As measured, FeNbO4 (P2/c) has a Curie-Weiss temperature of -122 K (monoclinic, fit above 60 K, minor α-Fe2O3 impurity, Curie-Weiss fit). According to r2SCAN+U, wolframite-type FeNbO$_4$ has a T$_{ord}$ (mean field) of 68 K, a T$_{CW}$ of -72 K, a magnon band width of 8.2 meV, a maximum magnon velocity of 5.7 km s⁻¹ and a slowest magnon speed of 0.47 km s⁻¹.

At the r²SCAN level, HfCoIn [Cmcm] shows a T$_{ord}$ (mean field) of 451 K, a T$_{CW}$ of 178 K and a magnon band width of 361 meV.

According to r²SCAN, BaScCo$_4$P$_4$ [P4/mmm] has a T$_{ord}$ (mean field) of 251 K and a T$_{CW}$ of 250 K.

At the r2SCAN+U+rVV10 level, Na$_2$VBr$_4$ [Cmmm] shows a T$_{ord}$ (mean field) of 12 K, a T$_{CW}$ of 12 K and a magnon band width of 4.5 meV.

According to r²SCAN, Sc2PtAl3 [P63/mmc] has a T$_{ord}$ (mean field) of 273 K, a T$_{CW}$ of 273 K and a magnon band width of 490 meV.

At the r²SCAN level, Ba3Rh2O7 [I4/mmm] shows a T$_{ord}$ (mean field) of 401 K and a T$_{CW}$ of 391 K.

At the r2SCAN+rVV10 level, C$_{16}$H$_{18}$Cu$_3$N$_2$O$_{18}$P$_4$ [P$\bar{1}$] shows a T$_{ord}$ (mean field) of 104 K, a T$_{CW}$ of -95 K, a magnon band width of 46 meV and a maximum magnon velocity of 32 km s⁻¹.

According to r2SCAN+U+rVV10, Mn$_2$F$_7$ [P$\bar{1}$] has a T$_{ord}$ (mean field) of 55 K, a T$_{CW}$ of 18 K, a magnon band width of 13 meV and a maximum magnon velocity of 0.93 km s⁻¹.

According to r²SCAN, CaTi$_2$S$_4$ [C2/m] has a T$_{ord}$ (mean field) of 713 K, a T$_{CW}$ of 713 K and a magnon band width of 742 meV.

According to r²SCAN, La4CuO7 [C2/m] has a T$_{ord}$ (mean field) of 455 K, a T$_{CW}$ of -342 K, a magnon band width of 490 meV and a maximum magnon velocity of 300 km s⁻¹.

According to r2SCAN+U, BaCr(PO$_4$)$_2$ [P$\bar{3}$] has a T$_{ord}$ (mean field) of 33 K and a T$_{CW}$ of 32 K.

At the r²SCAN level, Nb$_6$Cr$_5$Mn [Immm] shows a T$_{ord}$ (mean field) of 570 K and a T$_{CW}$ of 562 K.

At the r²SCAN level, Nb$_5$VSn$_2$ [P$\bar{4}$m2] shows a T$_{ord}$ (mean field) of 357 K and a magnon band width of 170 meV.

At the r²SCAN level, Li$_2$CrVO$_4$ [C2/m] shows a T$_{ord}$ (mean field) of 383 K, a T$_{CW}$ of -300 K and a magnon band width of 192 meV.

At the r²SCAN level, Ti$_3$ZnAl$_2$ [Cmmm] shows a T$_{ord}$ (mean field) of 372 K.

At the r²SCAN level, Li$_2$Ag$_3$OsO$_6$ [C2/m] shows a T$_{ord}$ (mean field) of 103 K, a T$_{CW}$ of -59 K, a magnon band width of 85 meV, a maximum magnon velocity of 58 km s⁻¹ and a slowest magnon speed of 6.8 km s⁻¹.

According to r²SCAN, RhPd2Pt [P4/mmm] has a T$_{ord}$ (mean field) of 915 K, a T$_{CW}$ of 825 K and a magnon band width of 947 meV.